compound; space group; system; functional; remark; result
Hg₃Tl₂S₄; No. 15; -; r2SCAN+rVV10; -; "vibrational entropy (50 K) 109.8 J/(mol K); vibrational entropy (100 K) 207.9 J/(mol K); vibrational entropy (200 K) 336.6 J/(mol K); vibrational entropy (298 K) 420.3 J/(mol K); vibrational entropy (600 K) 572.4 J/(mol K); vibrational entropy (1000 K) 686.7 J/(mol K)"
Pt₃Nb₂; No. 71; -; PBEsol+DMFT; -; electronic heat capacity coefficient γ 7.215 mJ/(mol K²)
AlIrTcTa; No. 131; -; PBEsol+DMFT; -; electronic heat capacity coefficient γ 1.264 mJ/(mol K²)
Zn₉Cu₃Zr₂; No. 63; -; r2SCAN meta-GGA; -; "energy above hull 24 meV/atom; cohesive energy 2.81 eV/atom; states at Fermi level 0.44 per eV per atom; unenhanced Sommerfeld coefficient 14.4 mJ/(mol K²); density 7.86 g/cm³"
Ga₃AuCa; No. 63; -; r2SCAN meta-GGA; -; "energy above hull 0.0 meV/atom; cohesive energy 3.37 eV/atom; states at Fermi level 0.31 per eV per atom; unenhanced Sommerfeld coefficient 3.65 mJ/(mol K²); density 7.49 g/cm³; formation energy with spin-orbit coupling -0.575 eV/atom"
Ru₂DyGe₂; No. 139; -; r2SCAN meta-GGA; -; "isochoric heat capacity (50 K) 37.0 J/(mol K); isochoric heat capacity (100 K) 76.5 J/(mol K); isochoric heat capacity (200 K) 107.5 J/(mol K); isochoric heat capacity (298 K) 116.5 J/(mol K); isochoric heat capacity (600 K) 122.5 J/(mol K); isochoric heat capacity (1000 K) 124.0 J/(mol K)"
SnAuTi₂; No. 123; -; r2SCAN meta-GGA; -; "energy above hull 0.0 meV/atom; cohesive energy 4.46 eV/atom; states at Fermi level 0.33 per eV per atom; unenhanced Sommerfeld coefficient 3.08 mJ/(mol K²); density 9.48 g/cm³; formation energy with spin-orbit coupling -0.464 eV/atom"
AgAu8Ga2; C2/m; -; r2SCAN meta-GGA; -; "energy above hull 32 meV/atom; cohesive energy 3.34 eV/atom; states at Fermi level 0.23 per eV per atom; unenhanced Sommerfeld coefficient 5.8 mJ/(mol K²); density 15.85 g/cm³; formation energy with spin-orbit coupling -0.077 eV/atom"
Mn₃O₅; No. 2; -; r2SCAN meta-GGA; -; "energy above hull 29 meV/atom; cohesive energy 5.01 eV/atom; states at Fermi level 0.09 per eV per atom; unenhanced Sommerfeld coefficient 1.68 mJ/(mol K²); density 5.04 g/cm³"
Pd₂ScSr; No. 123; -; r2SCAN meta-GGA; -; "energy above hull 39 meV/atom; cohesive energy 4.23 eV/atom; states at Fermi level 0.58 per eV per atom; unenhanced Sommerfeld coefficient 5.44 mJ/(mol K²); density 6.71 g/cm³"
Zn₀.₆₄Sn₀.₃₁Ga₀.₀₅O₁.₃₃ glass; -; -; r2SCAN+rVV10; a learned potential made the glass; "vibrational entropy at 300 K 2.62 k_B per atom; zero-point energy 62.4 meV/atom"
HfNi5; F-43m; -; r2SCAN, harmonic; -; "ratio of the lowest phonon gap's upper edge to its lower (1 if there is no gap) by r2SCAN 1.1; zero-point energy by r2SCAN 34.8 meV per atom; vibrational entropy at 298 K by r2SCAN 186.6 J/(mol K)"
AlInZr₂; No. 123; -; r2SCAN meta-GGA; -; "energy above hull 19 meV/atom; cohesive energy 4.81 eV/atom; states at Fermi level 0.67 per eV per atom; unenhanced Sommerfeld coefficient 6.32 mJ/(mol K²); density 6.54 g/cm³"
Sc5Pt26Te10; I4; -; r2SCAN, harmonic, at constant volume; -; harmonic heat capacity at 298 K by r2SCAN 984 J/(mol K)
Ru₂LaPN; No. 63; -; r2SCAN meta-GGA; -; "energy above hull 188 meV/atom; cohesive energy 5.83 eV/atom; states at Fermi level 0.59 per eV per atom; unenhanced Sommerfeld coefficient 6.95 mJ/(mol K²); density 8.43 g/cm³"
YYbSe₃; No. 63; -; r2SCAN+rVV10; -; "energy above hull 49 meV/atom; cohesive energy 4.96 eV/atom; states at Fermi level 0.36 per eV per atom; unenhanced Sommerfeld coefficient 4.25 mJ/(mol K²); density 6.59 g/cm³; formation energy with spin-orbit coupling -2.039 eV/atom"
Ti₄CeCa₃O₁₂; No. 6; -; r2SCAN+U; -; "energy above hull 0.0 meV/atom; states at Fermi level 0.15 per eV per atom; unenhanced Sommerfeld coefficient 7.2 mJ/(mol K²); density 4.67 g/cm³"
PtHgCl₅; No. 15; -; r2SCAN+rVV10; -; "energy above hull 87 meV/atom; cohesive energy 2.58 eV/atom; states at Fermi level 0.07 per eV per atom; unenhanced Sommerfeld coefficient 1.19 mJ/(mol K²); density 5.59 g/cm³; formation energy with spin-orbit coupling -0.662 eV/atom"
amorphous Si–C–H (88 at.% Si, 7 at.% C and 5 at.% H, 2.243 g/cm3); -; -; r2SCAN+rVV10; a learned potential made the glass; "vibrational entropy at 300 K 2.29 k_B per atom; zero-point energy 71.9 meV/atom"
Pd5AgZn4; P4/mmm; -; r2SCAN meta-GGA; -; "energy above hull 1 meV/atom; cohesive energy 3.44 eV/atom; states at Fermi level 0.22 per eV per atom; unenhanced Sommerfeld coefficient 5.3 mJ/(mol K²); density 10.44 g/cm³"
Pd₂K; No. 227; -; r2SCAN, harmonic; -; "ratio of the lowest phonon gap's upper edge to its lower (1 if there is no gap) by r2SCAN 1; zero-point energy by r2SCAN 23.6 meV per atom; vibrational entropy at 298 K by r2SCAN 117.0 J/(mol K)"
Sr(N3)2; Fddd; -; r2SCAN meta-GGA; -; "vibrational entropy (50 K) 13.3 J/(mol K); vibrational entropy (100 K) 47.6 J/(mol K); vibrational entropy (200 K) 107.8 J/(mol K); vibrational entropy (298 K) 151.9 J/(mol K); vibrational entropy (600 K) 243.6 J/(mol K); vibrational entropy (1000 K) 320.6 J/(mol K)"
VTa₅C₃; No. 156; -; PBEsol+DMFT; -; electronic heat capacity coefficient γ 6.975 mJ/(mol K²)
Ti4PtLi; P4/mmm; -; PBEsol+DMFT; -; electronic heat capacity coefficient γ 9.576 mJ/(mol K²)
YAgCr2O8; I-4m2; -; r2SCAN meta-GGA; -; "isochoric heat capacity (50 K) 53 J/(mol K); isochoric heat capacity (100 K) 116 J/(mol K); isochoric heat capacity (200 K) 187 J/(mol K); isochoric heat capacity (298 K) 223 J/(mol K); isochoric heat capacity (600 K) 271 J/(mol K); isochoric heat capacity (1000 K) 288 J/(mol K)"
TiVGe; I4/mmm; -0.5% uniaxial strain along [100]; PBEsol+DMFT; -; electronic heat capacity coefficient γ 4.896 mJ/(mol K²)
AgPd₄Mo; No. 47; (010) biaxial strain, ε = -1.2%; PBEsol+DMFT; -; electronic heat capacity coefficient γ 9.000 mJ/(mol K²)
CoPrSi; No. 129; -; r2SCAN+rVV10; -; "vibrational entropy (50 K) 7.5 J/(mol K); vibrational entropy (100 K) 26.4 J/(mol K); vibrational entropy (200 K) 61.8 J/(mol K); vibrational entropy (298 K) 87.6 J/(mol K); vibrational entropy (600 K) 137.1 J/(mol K); vibrational entropy (1000 K) 174.6 J/(mol K)"
CuBeGaSe3; Cm; -; r2SCAN meta-GGA; -; "vibrational entropy (50 K) 21.0 J/(mol K); vibrational entropy (100 K) 64.2 J/(mol K); vibrational entropy (200 K) 136.2 J/(mol K); vibrational entropy (298 K) 187.8 J/(mol K); vibrational entropy (600 K) 286.2 J/(mol K); vibrational entropy (1000 K) 361.2 J/(mol K)"
SnIn₅Ca₆; No. 65; -; r2SCAN meta-GGA; -; "energy above hull 36 meV/atom; cohesive energy 2.91 eV/atom; states at Fermi level 0.45 per eV per atom; unenhanced Sommerfeld coefficient 12.6 mJ/(mol K²); density 4.57 g/cm³; formation energy with spin-orbit coupling -0.601 eV/atom"
TiNa₃CsS₄; No. 215; -; a learned potential, harmonic, at constant volume, on a structure that the potential relaxed and DFT didn't; -; harmonic heat capacity at 298 K by a learned potential 206.1 J/(mol K)
YPd9Al2; P4/mmm; -; r2SCAN meta-GGA; -; "energy above hull 42 meV/atom; cohesive energy 4.70 eV/atom; states at Fermi level 0.63 per eV per atom; unenhanced Sommerfeld coefficient 17.8 mJ/(mol K²); density 9.88 g/cm³"